compound & symmetry & theory & result \\
\hline
monoclinic PbTcI$_6$ & C2/m & r²SCAN+rVV10 & E$_{hull}$ 68 meV atom⁻¹; cohesive energy E$_c$ 2.65 eV atom⁻¹; density ρ 4.97 g/cm³; E$_{form}$ (SOC) -0.304 eV atom⁻¹ \\
BeCoI4 & I-4 & r²SCAN+U+rVV10 & E$_{hull}$ 6 meV atom⁻¹; density ρ 4.66 g/cm³; E$_{form}$ (SOC) -0.439 eV atom⁻¹ \\